Simulation summary

* NdCrGeO$_5$ (Pbam), temperature: 300: Boltzmann equation in PET-OMat, on a structure that the potential relaxed and DFT didn't (remark: without scattering by spins) phononic thermal conductivity κ$_{ph}$ parallel to the crystallographic b axis at room temperature from the BTE with a machine learning potential (MLP) 6.98 W/(m·K), lattice thermal conductivity along the c axis at room temperature (BTE, MLIP) 6.97 W/(m·K)
* NiPdO$_2$ (Pmmm), temperature: 300: Boltzmann equation in PET-MAD, on a structure that the potential relaxed and DFT didn't (remark: without scattering by electrons) phononic thermal conductivity κ$_{ph}$ parallel to the crystallographic b axis at room temperature from the BTE with a machine learning potential (MLP) 99.10 W/(m·K), lattice thermal conductivity along the c axis at room temperature (BTE, MLIP) 98.96 W/(m·K)